Computed values

## C14H20O2S (P1)
r2SCAN+rVV10 results
energy above the hull (EAH): 160 meV per atom
crystal binding energy relative to isolated atoms: 4.57 eV per atom
density: 1.27 g/cc

## Rb4ZnSb2 (R-3m)
r2SCAN+rVV10 results
second-order elastic constant C11: 22.1 GPa
second-order elastic constant C12: 8.5 GPa
second-order elastic constant C13: 6.1 GPa
second-order elastic constant C33: 33.4 GPa
second-order elastic constant C44: 2.5 GPa
second-order elastic constant C14: 0.8 GPa

## hexagonal LaNi4B (P6/mmm)
r2SCAN meta-GGA results
product of resistivity and electron mean free path along the least favourable axis: 32.4 ×10⁻¹⁶ Ω m²

## monoclinic LiCu3Ti2O6 (C2/m)
the study of doping limits (r2SCAN, against HSE06's band edges) results
p-type Fermi level limit above E_v: 0.36 eV
E_CBM − E_pin for n-type doping: 0.92 eV

## LaYPd4Si4 (P4/mmm)
r2SCAN meta-GGA results
product of resistivity and electron mean free path along the least favourable axis: 15.2 ×10⁻¹⁶ Ω m²

## ullmannite-type BiIrTe, conduction electrons
r2SCAN + SOC results
remark: The undoped crystal's own electrons and holes change the coefficient by 10 μV/K or more up to 10¹⁸ per cm³ at 600 K and up to 10¹⁹ at 900 K, and the second set's often at heavier doping and lower temperature too. Those values hang on the gap, and on giving electrons and holes the same relaxation time. r2SCAN usually makes a gap too narrow. HSE06 gives these bands a gap of 0.86 eV
maximum S²σ/τ at 300 K: 22 ×10¹⁰ W/(m K² s)
maximum S²σ/τ at 600 K: 65 ×10¹⁰ W/(m K² s)
maximum S²σ/τ at 900 K: 100 ×10¹⁰ W/(m K² s)

## Cs8AuCl3 (C2/m)
r2SCAN+rVV10 results
number of 5p electrons per cesium atom in filled states: 6.0
occupied Cs 5p band center relative to the Fermi level: -11.08 eV
number of 5d electrons per gold atom in filled states: 9.9
occupied Au 5d band center relative to the Fermi level: -4.53 eV
number of 3p electrons per chlorine atom in filled states: 5.8
occupied Cl 3p band center relative to the Fermi level: -5.41 eV

## orthorhombic Na3HfF8 (Cmcm)
r2SCAN meta-GGA results
number of 5d electrons per hafnium atom in filled states: 1.4
DOS-weighted average of E − E_VBM over occupied Hf 5d states: -2.00 eV
number of 2p electrons per fluorine atom in filled states: 5.6
DOS-weighted average of E − E_VBM over occupied F 2p states: -1.00 eV

## melt-quenched amorphous 40Nb2O5·40HfO2·20La2O3
r2SCAN+rVV10 results
remark: a learned potential made the glass; this method failed its lab check; its conductivities tend to be low
thermal conductivity at 600 K from Allen-Feldman theory: 0.846 W/mK

## orthorhombic TaPt3 (Pmmn), (100) slab, top layer TaPt3, then TaPt3
r2SCAN meta-GGA results
mean of the two principal surface stresses (tension positive): 3.7 N/m

## NaLiSe (Pnma), holes
r2SCAN + SOC results
maximum S²σ/τ at 300 K: 7.8 ×10¹⁰ W/(m K² s)
maximum S²σ/τ at 600 K: 21 ×10¹⁰ W/(m K² s)
maximum S²σ/τ at 900 K: 33 ×10¹⁰ W/(m K² s)

## monoclinic calcium dicarbide (C2/m)
HSE06 hybrid DFT results
calculated lowest direct bandgap: 3.83 eV
calculated electronic band gap E_g with SOC included: 2.68 eV